ScPdAl3 (space group Pnma); r²SCAN; E_above_hull 86 meV per atom; cohesive energy E_c 4.41 eV atom⁻¹; Fermi-level density of states 0.44 per eV per atom; unrenormalised electronic heat capacity coefficient 5.20 mJ/(mol K²); calculated density 4.39 g/cm3
Cu2GaTe3 (space group Cc, no. 9); r²SCAN+rVV10; E_above_hull 0.0 meV per atom; cohesive energy E_c 3.37 eV atom⁻¹; Fermi-level density of states 0.40 per eV per atom; unrenormalised electronic heat capacity coefficient 5.58 mJ/(mol K²); calculated density 6.16 g/cm3; formation energy per atom including spin-orbit coupling -0.234 eV atom⁻¹
Ag2CoLa5 (space group Pbam, no. 55); r²SCAN; E_above_hull 23 meV per atom; cohesive energy E_c 3.90 eV atom⁻¹; Fermi-level density of states 1.14 per eV per atom; unrenormalised electronic heat capacity coefficient 21.52 mJ/(mol K²); calculated density 6.69 g/cm3
AuSbSr (space group P-6m2, no. 187); r²SCAN+rVV10; E_above_hull 41 meV per atom; cohesive energy E_c 3.81 eV atom⁻¹; Fermi-level density of states 0.23 per eV per atom; unrenormalised electronic heat capacity coefficient 1.62 mJ/(mol K²); calculated density 7.99 g/cm3; formation energy per atom including spin-orbit coupling -0.968 eV atom⁻¹
Ba2MnScSe5 (space group Cmc21); r²SCAN+rVV10; E_above_hull 48 meV per atom; cohesive energy E_c 4.67 eV atom⁻¹; Fermi-level density of states 0.27 per eV per atom; unrenormalised electronic heat capacity coefficient 5.76 mJ/(mol K²); calculated density 5.11 g/cm3
BaPd2Pt (space group R-3m, no. 166); r²SCAN; E_above_hull 50 meV per atom; cohesive energy E_c 4.53 eV atom⁻¹; Fermi-level density of states 0.68 per eV per atom; unrenormalised electronic heat capacity coefficient 6.44 mJ/(mol K²); calculated density 11.08 g/cm3; formation energy per atom including spin-orbit coupling -0.535 eV atom⁻¹
CLa6Se5 (space group C2/m, no. 12); r²SCAN+rVV10; E_above_hull 0.0 meV per atom; cohesive energy E_c 5.83 eV atom⁻¹; Fermi-level density of states 0.45 per eV per atom; unrenormalised electronic heat capacity coefficient 12.8 mJ/(mol K²); calculated density 6.35 g/cm3
AmO10Pa4 (space group R-3m, no. 166); r²SCAN; E_above_hull 21 meV per atom; cohesive energy E_c 7.57 eV atom⁻¹; Fermi-level density of states 0.50 per eV per atom; unrenormalised electronic heat capacity coefficient 17.5 mJ/(mol K²); calculated density 10.81 g/cm3; formation energy per atom including spin-orbit coupling -3.845 eV atom⁻¹
Au3Ba8Rh2 (space group C2/m, no. 12); r²SCAN; E_above_hull 29 meV per atom; cohesive energy E_c 3.34 eV atom⁻¹; Fermi-level density of states 0.59 per eV per atom; unrenormalised electronic heat capacity coefficient 18.1 mJ/(mol K²); calculated density 5.68 g/cm3; formation energy per atom including spin-orbit coupling -0.451 eV atom⁻¹
EuOsSi (space group P4/nmm, no. 129); r²SCAN; E_above_hull 0.0 meV per atom; cohesive energy E_c 5.55 eV atom⁻¹; Fermi-level density of states 0.83 per eV per atom; unrenormalised electronic heat capacity coefficient 5.88 mJ/(mol K²); calculated density 9.76 g/cm3; formation energy per atom including spin-orbit coupling -0.561 eV atom⁻¹
TiPdGe (space group P63mc); r²SCAN; E_above_hull 76 meV per atom; cohesive energy E_c 4.88 eV atom⁻¹; Fermi-level density of states 0.22 per eV per atom; unrenormalised electronic heat capacity coefficient 1.59 mJ/(mol K²); calculated density 7.89 g/cm3
GaHfIr4Zn2 (space group P4/mmm, no. 123); r²SCAN; E_above_hull 1 meV per atom; cohesive energy E_c 5.71 eV atom⁻¹; Fermi-level density of states 0.17 per eV per atom; unrenormalised electronic heat capacity coefficient 3.12 mJ/(mol K²); calculated density 16.45 g/cm3; formation energy per atom including spin-orbit coupling -0.604 eV atom⁻¹